DFT results

According to DFT (r2SCAN), BaRh$_{2}$O$_{6}$ in P$\bar{3}$1m has a mean Bader charge (Ba) of 1.72 e, a mean Bader charge (Rh) of 1.82 e and a mean Bader charge (O) of -0.89 e. At the r2SCAN+rVV10 level, BaSr$_{2}$CaTe$_{4}$ in P2/m shows a highest phonon frequency of 185 cm-1, a highest longitudinal phonon frequency at gamma of 185 cm-1, a mean phonon frequency of 98 cm-1, a Debye temperature of the mean phonon frequency of 189 K, a widest phonon gap of 0 cm-1 and a zero point energy of 18.3 meV/atom. According to DFT (LDA), Hg2ZnSeTe2 in Imm2 (-2.4% uniaxial strain along [100]) has an energy relative to the unstrained cell of 2.752 meV/atom and a uniaxial stress, positive in tension of -1.226 GPa. According to DFT (r2SCAN), Ru2CuAl3 in P-3m1 has a bulk modulus of 193 GPa. At the r2SCAN+U level, CaNiP4O12 in C2/c shows a hole mass (along c) of 3.0 m_e and a hole mass (along b) of 3.8 m_e. According to r2SCAN+rVV10, BaLaTe4 in C2/m has a states at the Fermi level of 0.36 per eV per atom. According to r2SCAN+rVV10, a ScRh$_{3}$(100) (Pm$\bar{3}$m)/NdSe$_{2}$(100) (P2$_{1}$/c) junction (remark: this method failed a lab check: work of separation) has a work of separation of 2.11 J/m². At the r2SCAN with HSE06 band edges level, a F substitutional on O in double perovskite Sr$_{2}$InTaO$_{6}$ (4e site at (0.19, 0.02, 0.26), most favorable growth conditions for the defect) (remark: further charges may be stable) shows a formation energy with Fermi level in mid gap of 0.34 eV. At the DFT (r2SCAN) level, Rb$_{2}$NaInH$_{6}$ in Fm$\bar{3}$m shows an energy above hull of 4 meV/atom, a cohesive energy of 2.10 eV/atom and a density of 3.31 g/cm³. According to rev-vdW-DF2, SnS in Imm2 (uniaxial [001] strain of -2%) has a lattice constant a of 4.164 Å, a lattice constant b of 5.815 Å, a lattice constant c of 4.032 Å, a density of 5.129 g/cm³, a mean distance to the nearest neighbour of 2.897 Å and a shortest distance from Sn to its first shell of neighbours of 2.897 Å. In experiments on unstrained SnS (herzenbergite, Pnma), the density is 5.197 g/cm³ (calculated from X-ray cell). According to DFT (r2SCAN), Rh2Sn in Pnma has a width of hyperbolic range of 0.00 eV and a mean interband ε2 from 800 to 2500 nm of 46. At the r2SCAN and HSE06 level, Sr2YRuO6 in P21/c shows an electronic permittivity of 4.77, an ionic permittivity of 16.8, a refractive index of 2.18, a birefringence of 0.017, a reflectance below the gap of 0.138 and an electronic polarisability of 18.2 Å³ per formula unit.